LaZrZn2Sb2 in P-3m1, #164 by r2SCAN+SOC => conventional cell volume (Z = 1) 140.9 Å³
ScTaAg in P4/nmm, #129 by TM => unit cell volume (Z = 2) 114.0 Å³
Ta2Cr3Fe in P63/mmc, #194 by r2SCAN => unit cell volume (Z = 2) 163.1 Å³, volume per atom 13.59 Å³
Sc3InO6 in R3, #146 by MACE-MPA-0 (machine-learned potential) => cell volume V (hexagonal axes) 369.3 Å³, number of formula units Z 3, volume per atom 12.31 Å³
Li3NpS4 in Fmmm by PBEsol => unit-cell volume (Z = 8) 1142 Å³, volume per atom 17.84 Å³
MnFePtPd in Imm2, #44 by r2SCAN => unit cell volume (8 atoms) 115.5 Å³
ZrTi2SSe5 in Cm by rVV10 => cell volume (Z = 2) 418.7 Å³, volume per atom 23.26 Å³
HoAsSe in Pnma, #62 by r2SCAN+rVV10 => cell volume V (Z = 4) 261.0 Å³